Calculated properties

AlMnGd3S7 (space group P6_3, #173)
functional: r2SCAN meta-GGA
magnetic moment per atom: 0.00 μB per atom